DFT results

| Crystal | Symmetry | Case | Functional | Remark | Result |
|---|---|---|---|---|---|
| ZrI2 | P63/mmc | carriers: holes | PBEsol, with the gap widened to HSE06's | - | high-frequency dielectric constant with the band gap corrected to the HSE06 value 11.2; static dielectric constant with the band gap corrected to the HSE06 value 11.2 |
| CaWSeO₃ | P1 | - | PBEsol | - | calculated Eg 1.41 eV |
| Si₃C | P4̄m2 | - | r2SCAN | - | real part of the dielectric function at 633 nm 11; absorptive part ε2 of the complex permittivity for 633 nm light 2.6 |
| KIn₂TaCl₈ | P1̄ | - | HSE06 | - | calculated Eg (monolayer) 1.73 eV |
| Y₃InTe₂ | Immm | - | r²SCAN+rVV10 | - | D(EF) with spin-orbit interaction 0.22 per eV per atom |
| natisite-type Li₂TiGeO₅ | - | - | PBE0 | of the electrons alone, at long wavelengths | refractive index n 1.81; birefringence 0.0601 |
| HfRhPdSn | F4̄3m | neutral vacancy on the palladium sublattice, 32-atom supercell | optB86b-vdW | - | D(E) averaged from about 0.4 eV below to about 0.4 eV above EF 0.612 states/eV per atom |
| Ba₂CoB₆O₁₂ | R3̄ | - | r²SCAN+U | - | elastic constant C15 4.4 GPa |
| RhPtZn₂ | P4/mmm | - | r2SCAN | - | G 75.4 GPa; modulus of elasticity 201 GPa; Poisson's coefficient ν 0.33; theoretical density 13 g/cc; bulk modulus of elasticity 197 GPa; universal anisotropy 1.0 |
| Ba₃GeSe₄ | Pm | - | r²SCAN+rVV10 | - | Ba 5p orbital occupancy per atom 6.0; occupied Ba 5p band center relative to the valence band maximum -12.21 eV; Ge 4s orbital occupancy per atom 1.8; occupied Ge 4s band center relative to the valence band maximum -6.87 eV; Ge 4p orbital occupancy per atom 2.1; Se 4p orbital occupancy per atom 5.2 |
| CsZn₂PuBr₈ | R3̄ | - | r²SCAN+rVV10 | - | mean atomic volume 32.4 Å³/atom |
| MgSnTe₂ | P4/nmm | - | SOGGA | without LO-TO splitting | highest Γ-point phonon frequency 239 cm⁻¹ |
| MgF₂ (110) deposited on TmNiSb (110), coincidence cell 2 | - | - | r²SCAN+rVV10 | - | ideal work of separation 1.26 J m-2; shortest film–substrate distance 2.15 Å; interfacial dipole 0.266 eV |
| PtGe | R3̄m | - | r²SCAN+SOC | - | D(E) averaged from about 0.2 eV below to about 0.2 eV above EF 0.325 states/eV per atom; average Fermi velocity 10.18 10⁵ m/s |
| Cu₂CdGeSeS₃ | Cm | - | r2SCAN | - | B0 74 GPa |
| SrCaMgBi2 | Cmc21 | - | r²SCAN+rVV10 | without LO-TO splitting | highest Γ-point phonon frequency 249 cm⁻¹ |
| Mg2Pt2Ge | C2/c | - | r2SCAN | - | electric field gradient Vzz at Mg -1.35 ×10²¹ V/m²; Mg-site field-gradient asymmetry parameter 0.63; magnitude of the Mg quadrupole coupling constant 6.47 MHz; max. NQR freq. (Mg) 1.82 MHz; electric field gradient Vzz at Ge -6.69 ×10²¹ V/m²; Ge-site field-gradient asymmetry parameter 0.48 |
| Ba3AgO | C2/m | - | r²SCAN+rVV10 | - | elastic constant C46 0.9 GPa |
| Ta₂Mn₃Co | R3̄m | - | r2SCAN | - | magnetic moment per atom 1.25 μB/atom |
| W₃BC | Cmcm | - | r2SCAN | - | intensity reflection coefficient at 450 nm 54 %; intensity reflection coefficient at 550 nm 60 %; intensity reflection coefficient at 633 nm 60 %; intensity reflection coefficient at 650 nm 60 % |
| CdAt | P3̄m1 | - | r²SCAN shifted to the HSE06 gap + SOC | - | refractive index at 589 nm (E ⊥ c) 2.89; refractive index n in the crystallographic c direction at λ = 589 nm 3.18 |
| Y₄Ge₂N | I4/mmm | - | r2SCAN | - | formation enthalpy -1.15 eV atom⁻¹ |
| Sr₃Cr₂HfO₉ | C2 | - | r²SCAN+U | - | maximum integrated spin magnetization within an atomic sphere 1.64 Bohr magnetons |
| Mn2GeI6 | P-31m | sheet, 2 layers | PBEsol+DMFT | not the ground state | maximum long-time d-shell magnetic moment in the paramagnetic phase 4.876 Bohr magnetons; highest instantaneous on-site magnetic moment of the d electrons 4.889 Bohr magnetons |